Computed values

h-BN (space group P63/mmc, No. 194), B-site Mn | r2SCAN+rVV10 with HSE06 band edges | zero-phonon line (ZPL) for electron capture at q = +1: 3.33 eV | structural relaxation energy after a defect of charge +1 captures an electron: 0.49 eV | average vibrational quantum for electron capture by a centre of charge +1: 132 meV | lower bound on the Huang–Rhys factor S for electron capture in charge state +1: 3.8 | configuration-coordinate crossing-point barrier for electron capture by the +1 charge state: 4.06 eV | photoluminescence peak energy for radiative recombination of a conduction-band electron with the defect in charge state +1: 2.83 eV
CdBeSe2 (space group Pna21, No. 33), native Cd interstitial | r2SCAN with HSE06 band edges | ZPL position for hole capture by a center of charge +1: 1.84 eV | Franck–Condon shift for hole capture at charge +1: 0.37 eV | mean phonon energy of the q → q + 1 hole-capture transition with q = +1: 32 meV | lower bound on the Huang–Rhys factor S for hole capture in charge state +1: 11.7 | classical activation barrier to radiationless hole capture at a centre of charge +1: 1.44 eV | Eem (radiative h⁺ capture, initial charge +1): 1.46 eV
Mg5CdO6 (space group C2/m, No. 12), O-site N, crystallographic site 4i, (x, y, z) = (0.24, 0, 0.77) | r2SCAN with HSE06 band edges | zero-phonon line (ZPL) for electron capture at q = 0: 2.63 eV | average vibrational quantum for electron capture by a centre of charge 0: 68 meV | photoluminescence peak energy for radiative recombination of a conduction-band electron with the defect in charge state 0: 1.61 eV
zinc-blende BP, P on the B site | r2SCAN with HSE06 band edges (remark: further charges may be stable) | ZPL position for hole capture by a center of charge +1: 1.10 eV | Franck–Condon shift for hole capture at charge +1: 0.18 eV | mean phonon energy of the q → q + 1 hole-capture transition with q = +1: 60 meV | lower bound on the Huang–Rhys factor S for hole capture in charge state +1: 3.0 | classical activation barrier to radiationless hole capture at a centre of charge +1: 1.21 eV | Eem (radiative h⁺ capture, initial charge +1): 0.93 eV
MgTa2O6 (space group Pbcn, No. 60), Mg-site Co | r2SCAN with HSE06 band edges (remark: further charges may be stable) | zero-phonon line (ZPL) for electron capture at q = +2: 4.54 eV | structural relaxation energy after a defect of charge +2 captures an electron: 0.59 eV | average vibrational quantum for electron capture by a centre of charge +2: 88 meV | lower bound on the Huang–Rhys factor S for electron capture in charge state +2: 6.7 | photoluminescence peak energy for radiative recombination of a conduction-band electron with the defect in charge state +2: 3.95 eV
monoclinic SrNb2O6, O vacancy, site multiplicity 4, Wyckoff letter e, coordinates 0.25 0.14 0.37 | r2SCAN with HSE06 band edges (remark: further charges may be stable) | ZPL position for hole capture by a center of charge +1: 4.08 eV | Franck–Condon shift for hole capture at charge +1: 0.71 eV | mean phonon energy of the q → q + 1 hole-capture transition with q = +1: 73 meV | lower bound on the Huang–Rhys factor S for hole capture in charge state +1: 9.8 | classical activation barrier to radiationless hole capture at a centre of charge +1: 3.99 eV | Eem (radiative h⁺ capture, initial charge +1): 3.37 eV
Al7BN8 (space group Cm, No. 8), N vacancy, at (0.42, 0, 0.67), Wyckoff 2a | DD-RSH-CAM | zero-phonon line (ZPL) for electron capture at q = +2: 4.27 eV | structural relaxation energy after a defect of charge +2 captures an electron: 1.14 eV | average vibrational quantum for electron capture by a centre of charge +2: 67 meV | lower bound on the Huang–Rhys factor S for electron capture in charge state +2: 16.9 | configuration-coordinate crossing-point barrier for electron capture by the +2 charge state: 2.14 eV | photoluminescence peak energy for radiative recombination of a conduction-band electron with the defect in charge state +2: 3.13 eV
alpha-CuAlCl4, native Cu interstitial | r2SCAN with HSE06 band edges | ZPL position for hole capture by a center of charge -1: 2.59 eV